[HSE06] CsF6GaSn [P1] (remark: doubtful: this method may have relaxed the cell to another structure than the given one): lowest optical phonon at the zone centre (negative if imaginary) = 16.84 cm⁻¹
[r2SCAN] BBe2F2O3Rb [R32], T = 300 K: frequency below which heat is carried in 100 nm grains (50%) = 277 cm-1, frequency below which heat is carried in 100 nm grains (90%) = 577 cm-1
[r²SCAN+rVV10] C15H18O3 [C2]: distance to the next valence band = 0.42 eV
[r²SCAN+rVV10] CuK2Se4Ta [Fddd]: band centre from the valence band top (filled shells, Se 4p) = -2.31 eV
[r²SCAN+U shifted to the HSE06 gap] FeScF6 [R-3]: refractive index at 589 nm (across c) = 1.51, refractive index at 589 nm (along c) = 1.52
[r2SCAN] GaSc2Zn2 [Cmmm] (remark: metallic, and in good metals electrons carry most of the heat): bulk over shear modulus = 1.70, longitudinal sound speed = 5.26 km/s, transverse sound speed = 3.02 km/s, mean sound speed = 3.36 km/s, Debye temperature = 384 K, minimum lattice thermal conductivity = 0.93 W/(m K)
[r2SCAN] AlRu5Ti4 [P4/mmm], [100] axis strained by +2.4%, remaining dimensions unchanged: density of states within about 0.2 eV of the Fermi level = 0.233 states/eV per atom, energy relative to the unstrained cell = 10.04 meV/atom, uniaxial stress, positive in tension = 9.874 GPa
[r2SCAN] Bi2LaO6 [P-31m]: interband ε2 (0.5 eV) = 0.03, interband ε2 (0.75 eV) = 1.5, interband ε2 (1 eV) = 1.2, interband ε2 (1.25 eV) = 0.23, interband ε2 (1.5 eV) = 0.01, interband ε2 (2 eV) = 0.00
[r2SCAN] Ca0.754Mg0.246S [Fm-3m], random substitutional alloy: mixing energy = 31.8 meV/atom, interaction parameter = 0.343 eV per shared site, density = 2.60 g/cm³, volume above Vegard's law = 0.5 %
[r²SCAN+rVV10] Cl3CsEu [Pm-3m] (remark: has imaginary modes): most imaginary phonon frequency = -47 cm-1, highest phonon frequency = 277 cm-1, highest longitudinal phonon frequency at gamma = 276 cm-1
[r²SCAN+rVV10 with HSE06 band edges] MgCN2(11-20) with a Co2Si(001) overlayer (remark: this method failed a lab check: a barrier's change between two metals on one substrate): electron barrier = 2.78 eV, hole barrier = 2.25 eV
[r2SCAN] Bi4La2O9 [C2]: spontaneous polarisation = 19.0 μC/cm², switching barrier upper bound = 6.2 meV/atom, polar well depth upper bound = 6.2 meV/atom, ideal switching field upper bound = 5.4 MV/cm, non-polar reference's energy above the crystal = 6.2 meV/atom
[r2SCAN] Bi3I2O4Rb [Amm2]: hole mass (along a) = 0.70 m_e, hole mass (along b) = 0.76 m_e
[DD-PBE0] C6H11NO5 [P1], at 4 GPa: calculated smallest direct gap = 8.605 eV
[r2SCAN] F12K2Rh3Tl [R-3m]: electrons per atom (filled shells, Rh 4d) = 7.1, band centre from the valence band top (filled shells, Rh 4d) = -2.24 eV, electrons per atom (filled shells, F 2p) = 5.6, band centre from the valence band top (filled shells, F 2p) = -4.49 eV
[HSE06] AsSe3Tl3 [R3m]: lowest optical phonon at the zone centre (negative if imaginary) = 19.19 cm⁻¹
[r2SCAN] B2Nb2V [P4/mbm]: bulk modulus = 257 GPa
[PBEsol] K3SSc3Se2Te3 [Cm]: hole mass (harmonic mean over directions) = 0.308 m_e, shear modulus (Hill average) = 24.18 GPa, Young's modulus (Hill average) = 60.12 GPa, highest zone-centre vibration of the computed cell = 271.2 cm⁻¹, energy of mixing from KScSeTe and KScSTe in the R3m structure = 0.767 meV/atom, Poisson's ratio (Hill average) = 0.243
[HSE06] Sr3Al2As4 [C2/c], interstitial H: transition level above valence band (+1/-1) = 0.43 eV, transition level below conduction band (+1/-1) = 1.35 eV
[r2SCAN] B2Ru5SiTi2 [P4/mbm]: mean Bader charge (Ti) = 1.54 e, mean Bader charge (Ru) = -0.60 e, mean Bader charge (Si) = 0.52 e, mean Bader charge (B) = -0.29 e
[r2SCAN] Al8Mn4Zr [I4/mmm], (110) surface, outermost layer half a plane of Mn, subsurface 2 Al: moment within spheres of topmost atoms (Mn) = 3.82 μB, moment within spheres of topmost atoms (Zr) = 0.25 μB
[HSE06] C4SiTaZr2 [P3m1], (11-20) surface, thickness t = 6.8 Å: surface ionization energy = 3.51 eV
[r2SCAN] B2MgRh5Sc2 [P4/mbm]: plasma frequency = 3.25 eV, rms Fermi velocity = 3.64 ×10⁵ m/s, resistivity times mean free path = 18.3 ×10⁻¹⁶ Ω m², lowest plasma frequency = 3.00 eV, highest plasma frequency = 3.70 eV, resistivity times mean free path along best axis = 13.0 ×10⁻¹⁶ Ω m²
[WC] Al2OSr6 [Fm-3m]: formation energy = -0.63 eV/atom
[r2SCAN] Fe2Pd6V [Fmmm]: nearest neighbours (Fe–Pd) = 2.62 Å, nearest neighbours (V–Pd) = 2.64 Å
[r²SCAN + spin-orbit coupling] Li2PdH4 [I4/mmm]: valence spin splitting = 0.00 meV, valence spin splitting coefficient α = 0.00 eV Å, conduction spin splitting = 0.00 meV, conduction spin splitting coefficient α = 0.00 eV Å
[r²SCAN+rVV10] P4/nmm BaHBr(101) on F-43m AlAs(110): work of separation = 0.724 J/m², shortest distance across = 1.72 Å, interface dipole = -1.46 eV
[r²SCAN+U] CdK2Np3O12 [P-1]: mean Bader charge (K) = 0.92 e, mean Bader charge (Cd) = 1.43 e, mean Bader charge (Np) = 2.93 e, mean Bader charge (O) = -1.01 e
[r2SCAN] Hf3TaBe4Ge4 [P-3m1]: net magnetic moment = 0.00 μB/atom
[r2SCAN] La6P4SSe [C2/m]: density = 5.346 g/cm³, mean distance to the nearest neighbour = 2.983 Å, lattice constant a = 22.25 Å, lattice constant b = 4.273 Å, lattice constant c = 7.405 Å, β of the conventional cell = 109.4 °
[r²SCAN+U] O2Ti [I4/mmm], (110) surface, on: cation: adsorption energy of NH3 on a metal or metalloid ion = -1.12 eV
[PBEsol+DMFT] Sc3TiO2 [P63/mmc], at 6 GPa: largest lasting moment of a d shell in the paramagnet = 0.136 μB, largest instantaneous moment of a d shell = 1.621 μB, mass enhancement of the quasiparticles = 1.071